r²SCAN+D3(BJ)-ATM run on Ga2PSb [R3m] finished: unit cell volume (hexagonal axes) = 289.5 Å³, number of formula units Z = 3
WC run on Ta2O5 [I4/mmm] finished: unit-cell volume = 263.0 Å³, number of formula units Z = 2
r2SCAN run on AlB2-type vanadium diboride [P6/mmm, no. 191] finished: unit-cell volume = 23.32 Å³, number of atoms in the cell = 3
r2SCAN run on LiAlO2 (lithium aluminum oxide) [P63/mmc, no. 194] finished: volume of the conventional unit cell = 78.75 Å³, number of atoms in the cell = 8, volume per atom = 9.844 Å³
PBEsol run on Ti3CuO [Cmcm, no. 63] finished: unit cell volume = 254.4 Å³, number of formula units Z = 4
r2SCAN run on ZnFeCrO4 [Imma] finished: volume of the unit cell (28 atoms) = 293.2 Å³
r2SCAN run on KLuGeS4 [P21, no. 4] finished: volume of the unit cell = 349.7 Å³, number of atoms in the cell = 14
PET-OMat-S (machine-learned potential) run on La2AgAuSn4 [Amm2, no. 38] finished: cell volume V = 420.4 Å³, number of atoms in the cell = 16, volume per atom = 26.28 Å³
r2SCAN run on SnZrI6 [R-3, no. 148] finished: cell volume V (hexagonal axes, Z = 3) = 987.0 Å³
OFR2 run on ZrPtAl [P-62m] (remark: doubtful: it relaxed to a cell whose proportions differ from the given one's by over 8%) finished: unit-cell volume = 157.3 Å³, number of formula units Z = 3
HSE06+D3 run on rhombohedral C60 polymer (carbon) [R-3m, no. 166] finished: cell volume (hexagonal axes) = 1771 Å³, number of atoms in the cell = 180
MACE-MPA-0 (machine-learned potential) run on LaNiCuSi2 [I-4m2, no. 119] finished: unit cell volume = 168.0 Å³, number of formula units Z = 2
r²SCAN+U run on Co5Al3O12 [C2/m, no. 12] finished: volume of the unit cell = 735.2 Å³, number of atoms in the cell = 80
OFR2 run on IrSn [R-3m] finished: cell volume (hexagonal axes, 6 atoms) = 106.0 Å³, volume per atom = 17.67 Å³
SevenNet-0+D3(BJ) (machine-learned potential) run on C18H8N4O2 [C2/m, no. 12] finished: unit cell volume = 601.0 Å³, number of formula units Z = 2
r²SCAN+U run on PbCo2(HPO4)(PO4)(OH)·H2O [P21/m] finished: unit cell volume = 383.0 Å³, number of atoms in the cell = 38
vdW-DF-cx run on AsOBr [P4/nmm, no. 129] finished: cell volume = 105.9 Å³, number of atoms in the cell = 6
PBE run on Ge5Sn3 [P3m1, no. 156] finished: conventional cell volume = 227.4 Å³, number of atoms in the cell = 8
PBEsol run on InAl3As2P2 [C2] finished: unit cell volume = 363.6 Å³, number of formula units Z = 2, volume per atom = 22.73 Å³
MS0 run on TlGaSe2 [I4/mcm] finished: unit-cell volume (Z = 4) = 432.4 Å³
PBE run on NbAs [I41md] finished: unit cell volume = 141.9 Å³, number of formula units Z = 4
vdW-DF3-opt1 run on WNbMoAl [P4mm, no. 99] finished: cell volume (Z = 1) = 63.91 Å³, volume per atom = 15.98 Å³
r2SCAN run on Sc4TiMn2Ni [R-3m] finished: cell volume (hexagonal axes, 72 atoms) = 1341 Å³, volume per atom = 18.62 Å³
r2SCAN run on Sr2PbTiO6 [P21/c, no. 14] finished: cell volume V (Z = 2) = 265.0 Å³